Computed values

Crystal, Space group, System, Method, Remark, Result
La2 O6 Rh1 Y1, P21/c, "Y on the La site (Y_{La}), in the growth limit that most favours this defect", r²SCAN with HSE06 band edges, -, "formation energy (charge 0, Fermi level at VBM) 0.63 eV"
Ba1 Cl1 O2 Sb1, Cmcm, "Sb on the Ba site (Sb_{Ba}), in the growth limit that most favours this defect", r²SCAN with HSE06 band edges, further charges may be stable, "formation energy (charge -1, Fermi level at VBM) 4.54 eV; formation energy (charge -2, Fermi level at VBM) 7.87 eV; formation energy (charge -3, Fermi level at VBM) 10.93 eV"